* magnesium nickel boride (MgNiB) in Pnma, #62: r2SCAN magnetic moment 0.00 μB per formula unit
* BiCoSb₁₄Te₂₄ in Cm, #8: r2SCAN+rVV10 (remark: the magnetic order is undecided) magnetic moment per formula unit 3.01 μB
* ErB₂C₂ in P4/mbm, #127: r2SCAN (remark: 4f moments left out) total spin moment per formula unit 0.00 μB
* SrFePO₅ in C2, #5: r2SCAN (remark: another spin order may be lower) total magnetic moment 1.66 μB per formula unit
* nickel nitride (Ni₈N) in Fm3̄m, #225: r2SCAN+rVV10 total magnetic moment 3.66 μB/formula unit
* KGdSiS4 in P21/m: r2SCAN (remark: the magnetic order is undecided) total spin moment per formula unit 0.00 μB
* Ag2CdSiTeS3 in Cm: r2SCAN+rVV10 net moment 0.00 μB/formula unit
* Cu₃MoAsSe₃ in I4̄3m, #217: r2SCAN net magnetisation per formula unit 0.00 μB
* W-Cr-Pt compound WCrPt₂ in Cmmm, #65: optB86b-vdW+SOC (remark: not the ground state) net magnetic moment 1.79 μB/formula unit
* zirconium tungsten nitride (Zr₂WN₄) in Fd3̄m, #227: r2SCAN total magnetic moment 0.00 μB/formula unit
* potassium copper molybdenum sulfide (KCuMoS₄) in P4/n, #85: r2SCAN total magnetic moment 0.00 μB per formula unit
* CdB₇N₇ in P6̄, #174: r2SCAN+D4 net moment per formula unit 0.00 μB
* molybdenum nitride (Mo₃N₂₀) in I4₁/amd, #141: r2SCAN net moment per formula unit 0.00 μB
* sodium ytterbium iron oxide (NaYbFeO₃) in C2/m, #12: r2SCAN+U net magnetic moment 5.00 μB/formula unit
* Fe-Rh-Pd compound Fe₄RhPd in P3m1, #156: r2SCAN magnetic moment per formula unit 13.49 μB
* V2S3Se in P3m1: LDA (remark: another spin order may be lower) magnetic moment per formula unit 0.87 μB
* copper gold oxide (Cu₃₁AuO₄₈) in R3, #146: r2SCAN+U total spin moment 0.00 μB per formula unit
* Fe-Pt-Ni compound Fe₄Pt₄Ni in I4/mmm, #139: PBEsol magnetic moment 13.29 μB per formula unit
* Mg₂SiO₃(OH)₂ in P31m, #157: r2SCAN+rVV10 total magnetic moment 0.00 μB/formula unit
* hafnium vanadium bromide (HfVBr₆) in P3̄1m, #162: r2SCAN+rVV10 net magnetisation per formula unit 0.00 μB
* sodium copper telluride (NaCu₃Te₂) in R3̄m, #166: r2SCAN+rVV10 magnetic moment per formula unit 0.00 μB
* Th-Mn-Al compound Th₂MnAl₄ in Cmcm, #63: r2SCAN total magnetic moment 0.00 μB per formula unit
* Y4Se7 in P-42m: r2SCAN+rVV10 net magnetic moment 0.00 μB per formula unit
* cobalt nickel antimonide (CoNiSb₆) in C2/m, #12: r2SCAN+rVV10 magnetic moment 0.00 μB/formula unit
* strontium neodymium indium oxide (SrNdInO₄) in I4mm, #107: r2SCAN (remark: 4f moments left out) total spin moment 0.00 μB per formula unit
* lithium iron nickel oxide (Li₅FeNi₄O₁₀) in R3̄m, #166: r2SCAN (remark: another spin order may be lower) magnetic moment 9.0 μB/formula unit
* bismuth chromite (BiCrO₃) in R3̄c, #167: r2SCAN (remark: not the ground state) net magnetic moment 3.0 μB per formula unit
* B2 CoFe in Pm3̄m, #221: PBEsol total spin moment per formula unit 4.45 μB
* SmSbTe in P4/nmm, #129: WC (remark: other calculations of this phase find no net moment) total magnetic moment 5.33 μB per formula unit
* Mg₆Zr₄As₅Se₅ in P3̄m1, #164: LDA magnetic moment per formula unit 0.00 μB
* titanium tin oxide (Ti₂SnO₆) in P3̄1m, #162: r2SCAN+U+rVV10 total magnetic moment 0.00 μB per formula unit
* Ba3Fe2TiO8 in Ama2: r2SCAN+U total magnetic moment per formula unit 0.00 μB